With r2SCAN meta-GGA, we obtain for cubic Y₄Si₃ (space group I4̄3d) a stiffness matrix element C11 of 157 GPa, a stiffness matrix element C12 of 30.8 GPa and a stiffness matrix element C44 of 39.1 GPa.
Calculations on trigonal Hf₃VMn₈ (space group P3m1) with r2SCAN meta-GGA yield a stiffness matrix element C11 of 219 GPa, a stiffness matrix element C12 of 25.9 GPa, a stiffness matrix element C13 of 20.3 GPa, a stiffness matrix element C33 of 221 GPa, a stiffness matrix element C44 of 83.2 GPa and a stiffness matrix element C14 of -2.0 GPa.
Calculations on LaY2Se4 (space group Cmcm) with r2SCAN+rVV10 yield a stiffness matrix element C44 of 23.6 GPa, a stiffness matrix element C55 of 35.1 GPa and a stiffness matrix element C66 of 49.7 GPa.
With r2SCAN meta-GGA, we obtain for tetragonal LaScIn (space group P4/nmm) a stiffness matrix element C11 of 75.4 GPa, a stiffness matrix element C12 of 25.4 GPa, a stiffness matrix element C13 of 47.4 GPa, a stiffness matrix element C33 of 65.8 GPa, a stiffness matrix element C44 of 11.3 GPa and a stiffness matrix element C66 of 43.7 GPa.
With r2SCAN meta-GGA, we obtain for tetragonal La₂AgZn₃Ga₄ (space group P4̄m2) a stiffness matrix element C11 of 135 GPa, a stiffness matrix element C12 of 40.3 GPa, a stiffness matrix element C13 of 61.7 GPa, a stiffness matrix element C33 of 126 GPa, a stiffness matrix element C44 of 54.2 GPa and a stiffness matrix element C66 of 41.5 GPa.
With r2SCAN meta-GGA, we obtain for monoclinic Sr₄Sn₅Si₂ (space group P2/m) a stiffness matrix element C44 of 30.4 GPa, a stiffness matrix element C55 of 23.5 GPa, a stiffness matrix element C66 of 28.0 GPa, a stiffness matrix element C15 of -2.7 GPa, a stiffness matrix element C25 of 0.6 GPa and a stiffness matrix element C35 of 0.1 GPa.
Calculations on triclinic C₁₂H₂AgBr₂N₄ (space group P1̄) with r2SCAN+rVV10 yield a stiffness matrix element C45 of 3.5 GPa, a stiffness matrix element C46 of -1.7 GPa and a stiffness matrix element C56 of -0.3 GPa.
With r2SCAN meta-GGA, we obtain for monoclinic Ba₂SrGe₂ (space group C2/c) a stiffness matrix element C46 of -1.3 GPa.
With r2SCAN meta-GGA, we obtain for NZP-type KHf₂(PO₄)₃ a stiffness matrix element C11 of 193 GPa, a stiffness matrix element C12 of 97.1 GPa, a stiffness matrix element C13 of 103 GPa, a stiffness matrix element C33 of 173 GPa, a stiffness matrix element C44 of 75.8 GPa and a stiffness matrix element C14 of -15.6 GPa.
Calculations on rhombohedral CaBi₂ZrO₆ (space group R3) with r2SCAN meta-GGA yield a stiffness matrix element C11 of 132 GPa, a stiffness matrix element C12 of 88.8 GPa, a stiffness matrix element C13 of 28.5 GPa, a stiffness matrix element C33 of 88.4 GPa, a stiffness matrix element C44 of 27.7 GPa and a stiffness matrix element C14 of 13.8 GPa.
With r2SCAN meta-GGA, we obtain for orthorhombic Ti₂TaMo (space group Immm) a stiffness matrix element C11 of 277 GPa, a stiffness matrix element C12 of 130 GPa, a stiffness matrix element C13 of 92.0 GPa, a stiffness matrix element C22 of 274 GPa, a stiffness matrix element C23 of 118 GPa and a stiffness matrix element C33 of 265 GPa.
Calculations on MgZr4C3 (space group R-3m) with r2SCAN meta-GGA yield a stiffness matrix element C11 of 319 GPa, a stiffness matrix element C12 of 68.3 GPa, a stiffness matrix element C13 of 43.7 GPa, a stiffness matrix element C33 of 199 GPa, a stiffness matrix element C44 of 54.9 GPa and a stiffness matrix element C14 of -25.0 GPa.
Calculations on Ca6N2Se3 (space group R-3c) with r2SCAN meta-GGA yield a stiffness matrix element C11 of 109 GPa, a stiffness matrix element C12 of 32.1 GPa, a stiffness matrix element C13 of 20.5 GPa, a stiffness matrix element C33 of 147 GPa, a stiffness matrix element C44 of 34.9 GPa and a stiffness matrix element C14 of 3.9 GPa.
With r2SCAN meta-GGA, we obtain for D019 CrCo₃ (space group P6₃/mmc) a stiffness matrix element C11 of 345 GPa, a stiffness matrix element C12 of 121 GPa, a stiffness matrix element C13 of 55.4 GPa, a stiffness matrix element C33 of 363 GPa and a stiffness matrix element C44 of 106 GPa.
Calculations on triclinic C₂₂H₂₆Cd₂N₈O₁₈ (space group P1̄) with r2SCAN+rVV10 yield a stiffness matrix element C11 of 38.9 GPa, a stiffness matrix element C12 of 23.0 GPa, a stiffness matrix element C13 of 16.7 GPa, a stiffness matrix element C22 of 81.8 GPa, a stiffness matrix element C23 of 11.0 GPa and a stiffness matrix element C33 of 24.3 GPa.
Calculations on monoclinic SrLaMgRuO₆ (space group Pc) with r2SCAN meta-GGA yield a stiffness matrix element C46 of -1.6 GPa.
Calculations on tetragonal CoRhPt₆ (space group P4/mmm) with r2SCAN meta-GGA yield a stiffness matrix element C11 of 335 GPa, a stiffness matrix element C12 of 205 GPa, a stiffness matrix element C13 of 199 GPa, a stiffness matrix element C33 of 339 GPa, a stiffness matrix element C44 of 120 GPa and a stiffness matrix element C66 of 124 GPa.
With r2SCAN+rVV10, we obtain for triclinic C₂₈H₁₈Eu₂N₄O₁₆S₂ (space group P1̄) a stiffness matrix element C24 of -8.2 GPa, a stiffness matrix element C25 of 4.8 GPa, a stiffness matrix element C26 of -12.5 GPa, a stiffness matrix element C34 of -3.7 GPa, a stiffness matrix element C35 of -6.6 GPa and a stiffness matrix element C36 of 2.4 GPa.
Calculations on Ba2VN3 (space group Cmce) with r2SCAN meta-GGA yield a stiffness matrix element C11 of 166 GPa, a stiffness matrix element C12 of 40.2 GPa, a stiffness matrix element C13 of 45.1 GPa, a stiffness matrix element C22 of 126 GPa, a stiffness matrix element C23 of 54.8 GPa and a stiffness matrix element C33 of 156 GPa.
Calculations on monoclinic Er₂Co₃Ge₅ (space group C2/c) with r2SCAN meta-GGA yield a stiffness matrix element C46 of -5.4 GPa.
With r2SCAN meta-GGA, we obtain for monoclinic Sc₄Pt₂Zn₅ (space group P2/m) a stiffness matrix element C11 of 170 GPa, a stiffness matrix element C12 of 49.7 GPa, a stiffness matrix element C13 of 71.7 GPa, a stiffness matrix element C22 of 95.5 GPa, a stiffness matrix element C23 of 67.7 GPa and a stiffness matrix element C33 of 145 GPa.
Calculations on triclinic Tl₄Nb₂S₁₁ (space group P1̄) with r2SCAN+rVV10 yield a stiffness matrix element C11 of 27.3 GPa, a stiffness matrix element C12 of 18.4 GPa, a stiffness matrix element C13 of 21.0 GPa, a stiffness matrix element C22 of 35.3 GPa, a stiffness matrix element C23 of 17.0 GPa and a stiffness matrix element C33 of 36.7 GPa.
Calculations on monoclinic C₁₅H₁₂ClNO₂ (space group C2) with r2SCAN+rVV10 yield a stiffness matrix element C44 of 4.6 GPa, a stiffness matrix element C55 of 6.4 GPa, a stiffness matrix element C66 of 2.6 GPa, a stiffness matrix element C15 of 0.4 GPa, a stiffness matrix element C25 of 0.0 GPa and a stiffness matrix element C35 of 2.6 GPa.
With r2SCAN meta-GGA, we obtain for tetragonal Mo₄CrSi₃ (space group I4/mcm) a stiffness matrix element C11 of 426 GPa, a stiffness matrix element C12 of 163 GPa, a stiffness matrix element C13 of 132 GPa, a stiffness matrix element C33 of 390 GPa, a stiffness matrix element C44 of 119 GPa and a stiffness matrix element C66 of 148 GPa.